Calculated properties

## RhPS (P2<sub>1</sub>3)
r2SCAN shifted to the HSE06 gap results
direct absorption coefficient at 589 nm: 0.00 per μm
ideal solar cell efficiency for a 0.5 μm thick absorber with direct absorption only: 11.4 %

## Ba2DyOsO6 (Fm-3m)
r2SCAN shifted to the HSE06 gap results
direct absorption coefficient at 589 nm: 0.00 per μm
ideal solar cell efficiency for a 0.5 μm thick absorber with direct absorption only: 6.2 %

## Nb<sub>2</sub>F<sub>5</sub> (Im-3m)
r2SCAN shifted to the HSE06 gap results
direct absorption coefficient at 589 nm: 0.81 per μm
ideal solar cell efficiency for a 0.5 μm thick absorber with direct absorption only: 8.5 %

## K<sub>2</sub>TlNpO<sub>6</sub> (Fm-3m)
r2SCAN shifted to the HSE06 gap + SOC results
direct absorption coefficient at 589 nm: 0.00 per μm
ideal solar cell efficiency for a 0.5 μm thick absorber with direct absorption only: 10.2 %